First-principles data

1. TaPtAl (F-43m): SevenNet-0 (machine-learned potential) cell volume V (12 atoms) 223.7 Å³, volume per atom 18.64 Å³
2. Ag₅PO₄Te (P4/nmm): BEEF-vdW unit cell volume (22 atoms) 384.8 Å³, volume per atom 17.49 Å³
3. NbNiSi₂ (P4/nmm): SOGGA volume of the unit cell (8 atoms) 107.1 Å³
4. Cs₂SnP₂ (Ibam): r2SCAN+rVV10 volume of the unit cell 733.0 Å³, number of atoms in the cell 20
5. Ni5Si (P-62m): SevenNet-0 (machine-learned potential) cell volume V 64.37 Å³, number of formula units Z 1
6. BaAl₂Te₄ (P4/nbm): r²SCAN cell volume V 504.7 Å³, number of atoms in the cell 14
7. Pt₂TiAl (Pmmn): r²SCAN cell volume V 119.8 Å³, number of atoms in the cell 8, volume per atom 14.97 Å³
8. LaTeO₃F (P-1): GGA-PBEsol cell volume V 231.0 Å³, number of atoms in the cell 12
9. GaAs: r²SCAN cell volume (Z = 4) 181.9 Å³
10. SnSiO4 (Pmn21): MACE-MPA-0 (machine-learned potential) volume of the unit cell 122.7 Å³, number of formula units Z 2
11. CaPd₂Ge₂ (I4/mmm): r2SCAN+rVV10 unit cell volume 185.1 Å³, number of atoms in the cell 10
12. InGaN2 (Pmn21): r²SCAN volume of the unit cell 106.7 Å³, number of formula units Z 2
13. bcc Co: GGA-PBE volume of the conventional unit cell 22.24 Å³, number of atoms in the cell 2, volume per atom 11.12 Å³
14. NaBaAgSnSe₄ (I-4): HISS unit cell volume (16 atoms) 465.7 Å³
15. CsScH2P2O8 (P21/c): GGA-PBEsol unit cell volume (Z = 4) 714.2 Å³
16. Mg₄Al₆O₁₂S (I-43m): r²SCAN unit cell volume 623.3 Å³, number of atoms in the cell 46